We ran r²SCAN on Pd7Ti3 in C2/m and found that its E_f is -0.6 eV/atom.

When ZrRb2IBr5 in I4mm is calculated with r2SCAN+rVV10, the in-plane (ab) electron effective mass is 2.3 m0 and the conduction-band effective mass along c is 1.1 m0.

When In2AgSrGe in I4mm is calculated with GGA-PBEsol (remark: without LO-TO splitting), the highest Γ-point phonon frequency is 207 cm^-1.

We ran r2SCAN+rVV10 on CaSr2BaSb2O in I4mm and found that its electron effective mass m_n* (density of states) is 0.32 m0, its effective density of states for electrons at room temperature is 4.5e+18 cm⁻³, its E_CB2 − E_CB1 is 0.55 eV, its effective hole mass is 0.40 m0, its valence-band density-of-states effective mass is 1.4 m0 and its N_v at room temperature is 4.3e+19 cm⁻³.

When MoTaTi2 in F-43m is calculated with r²SCAN, the bare Drude plasma energy is 6.16 eV, the energy of the lowest-lying plasmon is 10.16 eV, the localized surface plasmon resonance quality factor −ε_1/ε_2 at 633 nm is 0.04, the solar absorptance at zero transmittance is 40 %, the luminous transmittance of a 10 nm thick film is 24 % and the average interband ε₂ between 800 and 2500 nm is 29.

We ran r²SCAN on Co2CrTi3 in P4/mmm and found that its average partial charge on titanium by Bader partitioning is 1.19 e, its average partial charge on chromium by Bader partitioning is -0.93 e and its average partial charge on cobalt by Bader partitioning is -1.31 e.

We ran GGA-PBEsol on the (11-20) facet of AgCaF3 in R3c (t_film = 8.9 Å) and found that its surface ionization potential (IP) is 5.8 eV.

We ran r²SCAN on Sr2AlNbO6 (strontium aluminum niobate) in I4/m (remark: doubtful) and found that its mean atomic volume is 12 Å3/atom.

When AgW(PO4)2 in C2/m is calculated with r2SCAN+U, the bulk modulus is 40 GPa.

We ran r²SCAN on antiperovskite GaCo3N and found that its nitrogen 2p occupation number per atom is 4.3 and its occupied N 2p band centre relative to E_F is -7.46 eV.

When the (001) surface of AgAl in Pmmn (14.2 Å film) is calculated with GGA-PBEsol, the γ_surf is 1.5 J/m².

We ran r²SCAN on Ba4Ga(CN2)N3 in P21/c and found that its barium 5p occupation number per atom is 5.9, its normalized first moment of the occupied Ba 5p projected density of states about the VBM is -12.65 eV, its gallium 4s occupation number per atom is 0.9, its normalized first moment of the occupied Ga 4s projected density of states about the VBM is -7.47 eV, its gallium 4p occupation number per atom is 1.3 and its normalized first moment of the occupied Ga 4p projected density of states about the VBM is -2.92 eV.

We ran r2SCAN+rVV10 on NbOBr2 (niobium oxide dibromide) in C2 and found that its computed min. direct gap is 1.24 eV.

We ran r2SCAN+rVV10 on SnNaCsBr4 in P21/m and found that its principal component of the electric field gradient at the cesium site is -6.26 ×10²¹ V/m², its electric field gradient asymmetry η at the cesium nucleus is 0.60, its abs(C_Q) for Cs is 0.519 MHz, its highest ν_NQR(Cs) is 0.107 MHz, its principal component of the electric field gradient at the sodium site is 0.62 ×10²¹ V/m² and its electric field gradient asymmetry η at the sodium nucleus is 0.69.

We ran r²SCAN on In3Ir2HfY2 in Amm2 and found that its yttrium 4d occupation number per atom is 2.1, its occupied Y 4d band centre relative to E_F is -2.44 eV, its hafnium 5d occupation number per atom is 2.9, its occupied Hf 5d band centre relative to E_F is -2.78 eV, its iridium 5d occupation number per atom is 8.1 and its occupied Ir 5d band centre relative to E_F is -2.57 eV.

When ZnAu2Ba3 in P4/mmm is calculated with r²SCAN, the ħω_p is 4.10 eV, the square root of the mean-square Fermi velocity is 4.87 ×10⁵ m/s, the ρλ is 15.4 ×10⁻¹⁶ Ω m², the lowest plasma frequency ω_p is 4.01 eV, the highest plasma frequency ω_p in any direction is 4.27 eV and the resistivity–mean free path product along the best axis is 14.8 ×10⁻¹⁶ Ω m².